Calculated properties

HSE06 with spin–orbit coupling gives BaYCuTe3 (space group Cmcm) an undoped conductivity σ divided by scattering time τ at 600 K of 0.00048 ×10¹⁸ per Ω m s and an undoped conductivity σ divided by scattering time τ at 900 K of 0.016 ×10¹⁸ per Ω m s.
HSE06 predicts that Sr2AlS8O28 (space group P2_1/c) has a magnitude of the largest O magnetic moment within atomic spheres of 0.13 μB.
r2SCAN predicts that Ti9ZnIn2 (space group P4/mmm) has a principal component of the electric field gradient at the zinc site of -0.35 ×10²¹ V/m², an electric field gradient asymmetry η at the zinc nucleus of 0.00, a size of the Zn NMR quadrupolar coupling CQ of 1.04 MHz, a Zn NQR frequency ν_NQR (highest line) of 0.312 MHz, a principal component of the electric field gradient at the indium site of 0.07 ×10²¹ V/m² and an electric field gradient asymmetry η at the indium nucleus of 0.00.
r2SCAN gives LaCoSn2 (space group Cmcm) a net magnetic moment μ of 0.00 μB/atom.
r²SCAN+U predicts that BaCoWO6 (space group C2) has a minimum cobalt–oxygen bond distance d_min of 1.86 Å, a minimum tungsten–oxygen bond distance d_min of 1.91 Å and a minimum barium–oxygen bond distance d_min of 2.69 Å.
r2SCAN predicts that the (132) surface of Hg4BeSe5 (space group I-4) has a surface energy σ of 0.23 J m⁻².
HSE06 with spin–orbit coupling predicts that ordered ZnSnSb0.5P1.5 (space group C2) has a Seebeck coefficient at zero doping and T = 600 K of -376 uV/K and a Seebeck coefficient at zero doping and T = 900 K of -229 uV/K.
HSE06 predicts that KAcSnPbSe4 (space group I-4m2) (remark: doubtful: the cell and its end members may not have kept one structure) has an energy of mixing ΔE_mix (reference states: KAcPb2Se4 and KAcSn2Se4, both in space group I4/mmm) of 0.404 meV per atom.